Calculated properties

## TiWMnFe [F4̄3m]
r²SCAN results
formation energy: -0.01 eV/atom